Computed values

Crystal & Space group & Case & Theory & Remark & Result & expt. \\
\hline
Ca₃Fe₂O₅Br₂ & I4/mmm & -1.5% biaxial strain in the (001) plane & r2SCAN+D3(BJ) & doubtful: the k-mesh, or the interpolation on it, may be too coarse & magnetic moment per atom 0.72 μB/atom & - \\
ferrite (Fe) & - & - & r2SCAN+rVV10 & - & G-modulus 69 GPa; elastic modulus 184 GPa & shear modulus = 82 GPa (α bcc), Young's modulus = 210 GPa (99% Fe) \\
CaZn3Ga & I4mm & - & PBEsol & - & lowest ω_opt(Γ) (< 0 if imaginary) 69.28 cm⁻¹; basal-plane ρ_e-ph at 300 K 12.87 uOhm cm; ρ_ph(300 K) along c 10.99 uOhm cm; EPC constant λ 0.478; electron mean free path λ (300 K) 8.442 nm & - \\
Ti5Fe4Ni & P4/mmm & - & r2SCAN & - & unscreened free-carrier plasma energy ħω_p 3.86 eV; smallest eigenvalue of the unscreened plasma frequency tensor 3.37 eV; energy of the lowest plasmon mode 15.76 eV; solar absorptance of an opaque sample 44 %; fraction of daylight transmitted by a 10-nm-thick film 20 %; bandwidth of hyperbolic dispersion 0.00 eV & - \\
Y₂InN & Cmcm & (0 0 1) facet, 12.0 Å film & r2SCAN+SOC & - & WF 3.01 eV & - \\
AgRhSe₂ & P6₃/mmc & - & r2SCAN & - & E_hull 32 meV per atom; cohesion energy 3.70 eV per atom; ρ 6.86 g/cm³ & - \\
Ag₃Cu₂NiBi₂ & R3m & - & LDA & - & formation energy per atom 0.26 eV per atom & - \\
Ca₂CuO₃ & Immm & - & r2SCAN+D3 & - & formation energy per atom -2.47 eV per atom & - \\
ordered IrTeBr₀.₅Cl₀.₅ & Pmm2 & - & r2SCAN+rVV10 & - & average atomic basin volume of iridium from Bader analysis 19.2 Å3; average atomic basin volume of tellurium from Bader analysis 24.9 Å3; average atomic basin volume of bromine from Bader analysis 31.2 Å3; average atomic basin volume of chlorine from Bader analysis 27.1 Å3 & - \\
Ta₆RuGa & Pm3̄ & - & r2SCAN & metallic, and in good metals electrons carry most of the heat & ratio of bulk to shear moduli (K/G) 2.14; longitudinal sound velocity 4.81 km/s; transverse wave speed c_T 2.58 km/s; mean acoustic wave velocity 2.88 km/s; T_D 334 K; glass limit of κ_lat 0.84 W m⁻¹ K⁻¹ & - \\
Rh(111) on ZrSiO4(100) (zircon structure) & - & - & r2SCAN+rVV10 & this method failed a lab check: a work of adhesion's change between two substrates & work of interfacial separation per unit area 1.08 J/m2; work of adhesion (lesser of the work of separation and twice the metal surface energy) 1.08 J/m2; wetting angle θ 127 ° & - \\
Sr₃B₆O₁₁F₂ & P2₁ & valence-band holes & r2SCAN with spin–orbit coupling & The holes are so heavy that they may hop rather than move in bands, which the calculation assumes & thermopower S with 1e+18 carriers/cm³ at 300 K 753 μV K⁻¹; thermopower S with 1e+19 carriers/cm³ at 300 K 555 μV K⁻¹; thermopower S with 1e+20 carriers/cm³ at 300 K 356 μV K⁻¹; thermopower S with 1e+21 carriers/cm³ at 300 K 152 μV K⁻¹ & - \\